DFT results

We ran DFT (r2SCAN) on CoIr in C2/m and found that its principal EFG component Vzz at the Co site is -1.49 ×10²¹ V/m², its modulus of the cobalt nuclear quadrupole coupling e²Qq/h is 15.1 MHz and its highest Co NQR frequency is 3.22 MHz.
When valence-band holes in Ag2SO3 in #14 is calculated with HSE06+SOC, the max. power factor/τ (T = 300 K) is 9.8 ×10¹⁰ W/(m K² s), the max. power factor/τ (T = 600 K) is 21 ×10¹⁰ W/(m K² s) and the max. power factor/τ (T = 900 K) is 28 ×10¹⁰ W/(m K² s).
When bismuth on the lead site (site 3 of 5) in SnPb5S2Te4 in #6 (1 out of 10) is calculated with DFT (LDA) (remark: doubtful: it includes the strain energy of another functional's geometry), the energy of substitution is 0.73 eV.
When strontium on the lanthanum site in LaSbO4 in #15 (1 out of 8) is calculated with DFT (r2SCAN), the net spin magnetisation per cell is 1 μ_B and the maximum local spin moment is 0.152 μ_B.
When a (110) film of ZrAg4 (about 14 Å thick ({210} on the underlying cubic axes), with Au for the outermost Ag) is calculated with hybrid DFT (HSE06), the density of states within about 0.2 eV of the Fermi energy is 0.295 states/eV per atom.
We ran DFT (r2SCAN) on Cd2MgSeTe2 in #8 (at a pressure of 4 GPa) and found that its computed energy gap is 1.78 eV.
We ran r²SCAN with HSE06 band edges on strontium on the sodium site in CuNa2H3 in #64 (frac. coords [0, 0.05, 0.15], Wyckoff symbol 8f) (remark: further charges may be stable) and found that its unpaired-electron count n_unp at a net charge of +1 is 0.00 and its unpaired-electron count n_unp at a net charge of 0 is 1.
We ran DFT (r2SCAN) on bromine on the selenium site in ordered MgSe0.25Te0.75 in #160 (1 out of 4) and found that its energy of substitution is 1.73 eV.